Simulation summary

PBEsol predicts that VRh (#221) (on the lattice of VCo) has a Fermi-surface average of v$_{F}$ of 3.412 10⁵ m/s, a spin polarization near the Fermi level of 22.20 % and a maximum local spin moment of 0.958 μ_B.

HSE06 + SOC gives electrons in BaAg2SiSeS3 (P1) a maximum power factor divided by relaxation time at room temperature with a Seebeck coefficient magnitude of at least 100 μV/K of 2.2 ×10¹⁰ W/(m K² s), a maximum power factor divided by relaxation time at 600 K with a Seebeck coefficient magnitude of at least 100 μV/K of 7.1 ×10¹⁰ W/(m K² s) and a maximum power factor divided by relaxation time at 900 K with a Seebeck coefficient magnitude of at least 100 μV/K of 16 ×10¹⁰ W/(m K² s).

r2SCAN gives LaTa$_{4}$O$_{12}$ (#229) a saturation magnetisation μ_0M_s of 0.047 T and a spin polarization at E$_{F}$ of -74 %.

r2SCAN+rVV10 gives Sr3BiS4 (I4/mmm) an unscreened Drude plasma energy of 4.11 eV, a smallest eigenvalue of the unscreened plasma frequency tensor of 0.13 eV, a lowest plasmon frequency of 2.23 eV, a width of the transparency window above the plasmon of 0.91 eV, a total solar absorptance of an opaque surface of 49 % and a fraction of daylight transmitted by a 10-nm-thick film of 96 %.

OFR2 predicts that NbB$_{2}$ (#166) has a density of states within about 0.2 eV of the Fermi energy of 0.123 states/eV per atom.

r2SCAN gives Ca$_{2}$MgTe$_{3}$ (#164) an electron effective mass m* of 0.39 m_e.

r2SCAN gives the neutral V$_{\mathrm{Al}}$ defect in Sr$_{3}$Al$_{2}$Si$_{2}$ (#71) (Al-rich) a formation energy E$_{f}$ of 1.73 eV.

r2SCAN+U gives ZnMn$_{2}$GaO$_{6}$ (#1) a zinc phonon band centre of 177 1/cm, a manganese phonon band centre of 305 1/cm, a gallium phonon band centre of 229 1/cm and an oxygen phonon band centre of 453 1/cm.